Computed values

DFT (PBEsol) predicts that Ba1 Bi1 Ca1 F1 (P4/nmm) has a frequency of the lowest Γ-point optical mode (negative values denote imaginary frequencies) of 42.49 cm-1.

DFT (r2SCAN) predicts that Ta5Cr (P-3m1) has a frequency of the lowest Γ-point optical mode (negative values denote imaginary frequencies) of 103.9 cm-1.

hybrid DFT (HSE06) gives S1 Te1 Zn2 (R3m) (strained +5.4% in shear between [0001] and [1-100]) a frequency of the lowest Γ-point optical mode (negative values denote imaginary frequencies) of 36.08 cm-1.

DFT (r2SCAN) gives Al1 Ba1 In1 (I4/mmm) a frequency of the lowest Γ-point optical mode (negative values denote imaginary frequencies) of 48.20 cm-1.